First-principles data

r2SCAN+rVV10 gives BaCuCrTe3 (P2_1/m) (evaluated at temperature T = 300 K) a lattice thermal conductivity along the a axis of 1.2 W/m·K, a LTC along the b-axis of 2.8 W/m·K and a κL along c of 1.4 W/m·K. r2SCAN+U predicts that Y2ZnMnO6 (P21/c) (at 300 K) has a lattice thermal conductivity of 5.0 W/m·K, an isotopically pure κph of 5.1 W/m·K, a κph with boundary scattering for 100 nm grains of 3.6 W/m·K, a thermal diffusivity due to phonons of 1.7 mm²/s, a ρc_v of 2.94 MJ/(m³ K) and a heat-capacity-weighted anharmonic phonon linewidth as a percentage of frequency of 2.2. r2SCAN+rVV10 gives Cs2Cu2TiSe4 (P4_2/mcm) (evaluated at temperature T = 300 K) a lattice thermal conductivity along the a axis of 2.1 W/m·K, a LTC along the b-axis of 2.1 W/m·K and a κL along c of 1.4 W/m·K. r2SCAN+rVV10 gives MnSnSe4 (P2/m) (at 300 K) (remark: metallic, and in good metals electrons carry most of the heat; the lattice part leaves out scattering by electrons, so may be too high) a lattice thermal conductivity along the a axis of 12 W/m·K, a LTC along the b-axis of 13 W/m·K and a κL along c of 2.5 W/m·K. DFT-r2SCAN predicts that KY2CuS4 (Cmcm) (evaluated at temperature T = 600 K) has a lattice thermal conductivity of 1.5 W/m·K, an isotopically pure κph of 1.5 W/m·K, a κph with boundary scattering for 100 nm grains of 1.2 W/m·K, a thermal diffusivity due to phonons of 0.85 mm²/s, a ρc_v of 1.79 MJ/(m³ K) and a heat-capacity-weighted anharmonic phonon linewidth as a percentage of frequency of 5.2. DFT-r2SCAN predicts that MgP2O6 (C2/c) (evaluated at temperature T = 600 K) has a lattice thermal conductivity along the a axis of 1.4 W/m·K, a LTC along the b-axis of 1.6 W/m·K and a κL along c of 1.4 W/m·K. DFT-r2SCAN gives Ba2SrF6 (Immm) (evaluated at temperature T = 300 K) a lattice thermal conductivity along the a axis of 5.1 W/m·K, a LTC along the b-axis of 4.8 W/m·K and a κL along c of 4.7 W/m·K. DFT-r2SCAN predicts that Ba3P4O13 (P-1) (evaluated at temperature T = 300 K) has a LTC along the b-axis of 0.81 W/m·K. DFT-r2SCAN predicts that Cu2HfTeSeS (C2/m) (evaluated at temperature T = 300 K) has a lattice thermal conductivity of 2.7 W/m·K, an isotopically pure κph of 2.7 W/m·K, a κph with boundary scattering for 100 nm grains of 1.6 W/m·K, a thermal diffusivity due to phonons of 1.6 mm²/s, a ρc_v of 1.74 MJ/(m³ K) and a heat-capacity-weighted anharmonic phonon linewidth as a percentage of frequency of 3.6. DFT-r2SCAN predicts that Gd2ZnTiO6 (P2_1/c) (evaluated at temperature T = 600 K) has a lattice thermal conductivity along the a axis of 2.1 W/m·K, a LTC along the b-axis of 1.9 W/m·K and a κL along c of 2.1 W/m·K. r2SCAN+U gives GaV2O5 (C2/c) (evaluated at temperature T = 300 K) a lattice thermal conductivity of 3.5 W/m·K, an isotopically pure κph of 3.5 W/m·K, a κph with boundary scattering for 100 nm grains of 3.1 W/m·K, a thermal diffusivity due to phonons of 1.3 mm²/s, a ρc_v of 2.60 MJ/(m³ K) and a heat-capacity-weighted anharmonic phonon linewidth as a percentage of frequency of 3.9. DFT-r2SCAN gives AgAlCr4Se8 (F-43m) (evaluated at temperature T = 300 K) a lattice thermal conductivity of 5.5 W/m·K, an isotopically pure κph of 5.6 W/m·K, a κph with boundary scattering for 100 nm grains of 2.4 W/m·K, a thermal diffusivity due to phonons of 3.1 mm²/s, a ρc_v of 1.79 MJ/(m³ K) and a heat-capacity-weighted anharmonic phonon linewidth as a percentage of frequency of 1.0. DFT-r2SCAN predicts that AuOF (R-3) (evaluated at temperature T = 300 K) has a lattice thermal conductivity along the a axis of 3.1 W/m·K, a LTC along the b-axis of 3.1 W/m·K and a κL along c of 2.7 W/m·K. DFT-r2SCAN predicts that BeAs2 (C2/c) (evaluated at temperature T = 300 K) has a lattice thermal conductivity along the a axis of 48 W/m·K, a LTC along the b-axis of 46 W/m·K and a κL along c of 41 W/m·K. DFT-r2SCAN predicts that AuAsO3 (C2/m) (evaluated at temperature T = 600 K) has a lattice thermal conductivity along the a axis of 7.4 W/m·K, a LTC along the b-axis of 6.4 W/m·K and a κL along c of 8.5 W/m·K. r2SCAN+rVV10 predicts that AgInGeSe4 (I-4) (at 600 K) has a lattice thermal conductivity of 1.1 W/m·K, an isotopically pure κph of 1.1 W/m·K, a κph with boundary scattering for 100 nm grains of 0.76 W/m·K, a thermal diffusivity due to phonons of 0.68 mm²/s, a ρc_v of 1.58 MJ/(m³ K) and a heat-capacity-weighted anharmonic phonon linewidth as a percentage of frequency of 4.9.